When Ge5S4Se [I4/mmm] is calculated with GGA-PBEsol, the lowest zone-centre optic mode frequency (negative when imaginary) is -94.88 cm-1.

When half-Heusler TiPtGe [F-43m, cubic] ((001) in-plane biaxial strain of +0.8%) is calculated with PET-OMat-S (machine-learned potential), the lowest zone-centre optic mode frequency (negative when imaginary) is 187.1 cm-1.

We ran SevenNet-l3i5 (machine-learned potential) on TaNbNi [Fmmm] and found that its lowest zone-centre optic mode frequency (negative when imaginary) is 89.53 cm-1.

When TaPd2Cu [P4/mmm] is calculated with EAM (force field), the lowest zone-centre optic mode frequency (negative when imaginary) is 109.0 cm-1.

We ran r2SCAN+D3(BJ) on Al2Te5 [Cmc21] and found that its lowest zone-centre optic mode frequency (negative when imaginary) is 17.68 cm-1.

We ran GGA-PBEsol on monoclinic Zn2P2O7 (zinc diphosphate) [C2/c, monoclinic] and found that its lowest zone-centre optic mode frequency (negative when imaginary) is 86.70 cm-1, its relative permittivity ε_r (electronic contribution, averaged over directions) is 3.155 and its static refractive index n(0) averaged over directions is 1.776.

When trigonal AcHgO6I [P312, trigonal] is calculated with r2SCAN+D3(BJ), the lowest zone-centre optic mode frequency (negative when imaginary) is -38.98 cm-1, the relative permittivity ε_r (electronic contribution, averaged over directions) is 3.835, the static refractive index n(0) averaged over directions is 1.958 and the n_e − n_o is -0.145.

We ran SG4 on cubic Sr3PBr3 [Pm-3m, cubic] and found that its lowest zone-centre optic mode frequency (negative when imaginary) is 27.21 cm-1, its relative permittivity ε_r (electronic contribution, averaged over directions) is 4.867, its static refractive index n(0) averaged over directions is 2.206 and its n_e − n_o is 0.000.

We ran r²SCAN on orthorhombic YPd [Cmcm, orthorhombic] and found that its lowest zone-centre optic mode frequency (negative when imaginary) is 92.40 cm-1.

When monoclinic arsenic(III) telluride is calculated with r2SCAN+D3(BJ), the lowest zone-centre optic mode frequency (negative when imaginary) is 38.25 cm-1.

We ran SevenNet-l3i5 (machine-learned potential) on Mg2Al2O5 [Ima2] and found that its lowest zone-centre optic mode frequency (negative when imaginary) is -207.1 cm-1.

We ran r2SCAN+D3(BJ) on Cs2CaMgF6 [Fm-3m] and found that its lowest zone-centre optic mode frequency (negative when imaginary) is 88.75 cm-1, its relative permittivity ε_r (electronic contribution, averaged over directions) is 2.346, its static refractive index n(0) averaged over directions is 1.532 and its n_e − n_o is 0.000.

When monoclinic InGeSb [Cm, monoclinic] (at the lattice parameters of InGeBi) is calculated with HSE06, the lowest zone-centre optic mode frequency (negative when imaginary) is 29.45 cm-1.

We ran PET-OMat-S (machine-learned potential) on LiTlS [P3m1] and found that its lowest zone-centre optic mode frequency (negative when imaginary) is 91.42 cm-1.

When orthorhombic TiCrRu5Ir [Amm2, orthorhombic] is calculated with HSE06, the lowest zone-centre optic mode frequency (negative when imaginary) is 99.35 cm-1.

We ran MACE-MPA-0 (machine-learned potential) on triclinic ScO2 (scandium dioxide) [P-1, triclinic] (under uniaxial strain of +1% in the [001] direction) and found that its lowest zone-centre optic mode frequency (negative when imaginary) is 91.10 cm-1.

We ran HSE06 on Pt3Ni2Au [P4/mmm] (remark: doubtful) and found that its lowest zone-centre optic mode frequency (negative when imaginary) is -303.1 cm-1.

When trigonal CsSiO6I [P312, trigonal] is calculated with HSE06, the lowest zone-centre optic mode frequency (negative when imaginary) is 52.26 cm-1.

We ran HSE06+D3(BJ) on monoclinic SbNS2F6 [C2/m, monoclinic] (at p = 2 GPa) and found that its lowest zone-centre optic mode frequency (negative when imaginary) is 64.24 cm-1.

We ran r²SCAN on tetragonal TaRu5Si4 [P4/mmm, tetragonal] (remark: doubtful) and found that its lowest zone-centre optic mode frequency (negative when imaginary) is 22.08 cm-1.

We ran HSE06 on tetragonal K2Li2SeTe [P4mm, tetragonal] (under uniaxial strain of -2.4% in the [110] direction) and found that its lowest zone-centre optic mode frequency (negative when imaginary) is 79.10 cm-1.

When FeCd2Ag [P4/mmm] (+1% biaxial strain in the (001) plane) is calculated with GGA-PBEsol, the lowest zone-centre optic mode frequency (negative when imaginary) is 83.58 cm-1.

When rhombohedral ordered AlAs0.5Sb0.5 [R3m, rhombohedral] (under uniaxial strain of +1% in the [11-20] direction) is calculated with GGA-PBEsol, the lowest zone-centre optic mode frequency (negative when imaginary) is 55.79 cm-1, the isotropic average of the lattice thermal conductivity tensor at 300 K is 32.63 W/(m·K), the lattice contribution to the thermal conductivity normal to the c axis at 300 K is 35.30 W/(m·K), the lattice thermal conductivity κ_L along c at 300 K is 27.29 W/(m·K) and the orientation-averaged phonon thermal conductivity at 300 K for isotopically pure material is 33.11 W/(m·K).

We ran PET-MAD-S 1.6+D3(BJ) (machine-learned potential) on LuRhF6 [R-3] and found that its lowest zone-centre optic mode frequency (negative when imaginary) is 131.5 cm-1.

When trigonal Zr3S4Te2 [P3m1, trigonal] (-3% biaxial strain in (0001), no Poisson relaxation) is calculated with rVV10, the lowest zone-centre optic mode frequency (negative when imaginary) is 23.76 cm-1.

We ran GGA-PBEsol on tetragonal VRhZn [P4/nmm, tetragonal] ((001) in-plane biaxial strain of -3%) and found that its lowest zone-centre optic mode frequency (negative when imaginary) is 72.41 cm-1.

We ran BEEF-vdW on tetragonal BaSrCu2S2F2 [P4mm, tetragonal] and found that its lowest zone-centre optic mode frequency (negative when imaginary) is 42.62 cm-1.

When trigonal V2Fe [P-3m1, trigonal] is calculated with GGA-PBEsol, the lowest zone-centre optic mode frequency (negative when imaginary) is 240.7 cm-1.

When trigonal YInGa2N4 [P3m1, trigonal] is calculated with GGA-PBEsol, the lowest zone-centre optic mode frequency (negative when imaginary) is 52.45 cm-1.

When cubic Sr2TlTaO6 [Fm-3m, cubic] is calculated with AM05, the lowest zone-centre optic mode frequency (negative when imaginary) is -193.2 cm-1, the relative permittivity ε_r (electronic contribution, averaged over directions) is 4.920, the static refractive index n(0) averaged over directions is 2.218 and the n_e − n_o is 0.000.

We ran r²SCAN on trigonal Sr2CoZnO2Se2 [P3m1, trigonal] (under uniaxial strain of -0.5% in the [11-20] direction) (remark: not the ground state) and found that its lowest zone-centre optic mode frequency (negative when imaginary) is 57.75 cm-1.

We ran PET-OMAD-S (machine-learned potential) on YZrAs2 [R-3m] and found that its lowest zone-centre optic mode frequency (negative when imaginary) is 142.7 cm-1.